crystal, symmetry, system, theory, T_N^MF (total-energy mapping) [K], Curie-Weiss temperature from energy mapping [K], spin-wave bandwidth from exchange constants fitted to magnetic orderings [meV], spin-wave velocity (total-energy mapping) [km s⁻¹], experiment
NdCrOTe, P4/nmm, transition: Néel, r2SCAN fit to orders, 1310, -2670, 129, 33.6, -
alpha-Fe2O3, "R-3c, No. 167", transition: Néel, r2SCAN+U+rVV10 fit to orders, 1043, -1070, 112, 33.9, Curie-Weiss temperature -2000 K (hematite)